ordered Al0.75Ga0.25PS3Se (P1, no. 1) | PET-MAD-S 1.6+D3(BJ) (machine-learned potential) | unit-cell volume: 554.1 Å³ | number of atoms in the cell: 24
AlZn2CuS4 (I-42m, no. 121) | hybrid DFT (HSE06) | conventional cell volume: 309.1 Å³ | number of atoms in the cell: 16 | volume per atom: 19.32 Å³
Ba2IrO3 (Immm) | DFT-PBEsol | volume of the unit cell: 203.2 Å³ | number of formula units Z: 2
plutonium monotelluride (Pm-3m, no. 221) | DFT (r2SCAN) | unit cell volume (2 atoms): 55.74 Å³
PbI2 (P42/nmc) | rev-vdW-DF2 | unit-cell volume (6 atoms): 249.1 Å³
Mo8Ta3 (C2/m, no. 12) | PET-MAD-S 1.6 (machine-learned potential) | volume of the conventional unit cell (22 atoms): 358.1 Å³
TaNbWCu3 (Pm) | PET-OMat-S (machine-learned potential) | volume of the unit cell (Z = 1): 88.31 Å³
ZrUPN2 (P3m1, no. 156) | DFT (r2SCAN) | unit cell volume: 77.45 Å³ | number of formula units Z: 1
Si2C3 (R3m, no. 160) | DFT-PBEsol | unit cell volume (hexagonal axes, Z = 6): 280.5 Å³
TaZr6ScN8 (Fm-3m, no. 225) | DFT-PBEsol | cell volume: 737.3 Å³ | number of atoms in the cell: 64
Cs2NaTaSe4 (I-42m) | optB88-vdW | conventional cell volume: 567.1 Å³ | number of atoms in the cell: 16
SnRu2Sr3O9 (P4/mmm, no. 123) | MACE-MPA-0 (machine-learned potential) | unit cell volume: 195.9 Å³ | number of atoms in the cell: 15
ZnK3H5 (I4/mcm, no. 140) | PET-OMat-S (machine-learned potential) | conventional cell volume (36 atoms): 640.6 Å³ | volume per atom: 17.79 Å³
Al2In4Sb3As3 (Pmm2, no. 25) | PET-OMAD-S (machine-learned potential) | unit cell volume (Z = 1): 352.5 Å³
double perovskite BiYBa2O6 | DFT (r2SCAN) | unit cell volume: 636.8 Å³ | number of formula units Z: 4
Mg3VSe4 (P-43m, no. 215) | DFT-PBEsol | volume of the unit cell (8 atoms): 222.7 Å³